Simulation summary

r²SCAN run on Zn2Hg2PbSe5 [R3m, rhombohedral] finished: density = 6.682 g/cm3, mean distance to the closest neighbouring atom = 2.591 Å, unit-cell edge length a = 4.196 Å, lattice parameter c = 55.44 Å, average of the 4 shortest interatomic distances from the Pb site = 2.937 Å